First-principles data

At the r2SCAN meta-GGA level, NpPtKS3 (Cmcm, orthorhombic) shows an energy above the hull (EAH) of 120 meV atom⁻¹, a cohesive energy (E_coh) of 4.68 eV per atom, a density of states at the Fermi level of 0.31 per eV per atom, a bare electronic specific heat coefficient γ of 4.32 mJ/(mol K²), a mass density of 6.59 g/cm3 and a ΔEf with SOC of -1.369 eV per atom.

According to r²SCAN+rVV10, CsMn4S8 (R-3m) has an energy above the hull (EAH) of 0.0 meV atom⁻¹, a cohesive energy (E_coh) of 3.95 eV per atom, a density of states at the Fermi level of 0.29 per eV per atom, a bare electronic specific heat coefficient γ of 8.8 mJ/(mol K²) and a mass density of 3.01 g/cm3.